Calculated properties

Task: estimate the r²SCAN result for LiSnO(AsO4) (space group C2/c).
Answer: energy above hull 13 meV/atom, cohesive energy 4.50 eV/atom, density 4.60 g/cm³ and formation energy with spin-orbit coupling -1.757 eV/atom

Task: estimate the r2SCAN+rVV10 result for the zirconium titanium selenide ZrTiSe4 (space group C2/m).
Answer: energy above hull 20 meV/atom, cohesive energy 5.03 eV/atom and density 5.27 g/cm³

Q: What does r²SCAN give for the rubidium potassium ruthenium oxide Rb2K3RuO6 (space group C2/m)?
A: The energy above hull is 80 meV/atom, the cohesive energy is 3.64 eV/atom and the density is 3.81 g/cm³.

Q: What does r²SCAN give for RbBi2SeO3F5 (space group P21/c)?
A: The energy above hull is 0.0 meV/atom, the cohesive energy is 3.83 eV/atom, the density is 6.40 g/cm³ and the formation energy with spin-orbit coupling is -2.003 eV/atom.

Task: estimate the r²SCAN result for SrMnPoO6 (space group P312).
Answer: energy above hull 35 meV/atom, cohesive energy 4.49 eV/atom, density 5.81 g/cm³ and formation energy with spin-orbit coupling -1.715 eV/atom

Q: What does r²SCAN give for LaAgO2 (space group P63/mmc)?
A: The energy above hull is 23 meV/atom, the cohesive energy is 5.49 eV/atom and the density is 5.95 g/cm³.

Q: What does r2SCAN+U give for CrMnTeO6 (space group C2/c)?
A: The energy above hull is 78 meV/atom, the density is 5.69 g/cm³ and the formation energy with spin-orbit coupling is -1.699 eV/atom.

Task: estimate the r2SCAN+U result for SrCo2(HAsO4)(AsO4)(OH)·H2O (space group P21/c).
Answer: energy above hull 0.0 meV/atom and density 4.29 g/cm³

Task: estimate the r2SCAN+rVV10 result for the rubidium manganese uranium telluride RbMnUTe3 (space group P21/m).
Answer: energy above hull 11 meV/atom, cohesive energy 4.00 eV/atom and density 5.73 g/cm³

Q: What does r2SCAN+rVV10 give for the rubidium barium niobium selenide RbBaNbSe4 (space group P21/m)?
A: The energy above hull is 0.0 meV/atom, the cohesive energy is 4.47 eV/atom and the density is 4.45 g/cm³.

Task: estimate the r2SCAN+rVV10 result for AgGeTe3 (space group Cc).
Answer: energy above hull 3 meV/atom, cohesive energy 3.00 eV/atom, density 6.07 g/cm³ and formation energy with spin-orbit coupling -0.046 eV/atom

Task: estimate the r2SCAN+rVV10 result for C8H12CdCl2N6O6 (space group P-1).
Answer: energy above hull 246 meV/atom, cohesive energy 4.47 eV/atom and density 2.15 g/cm³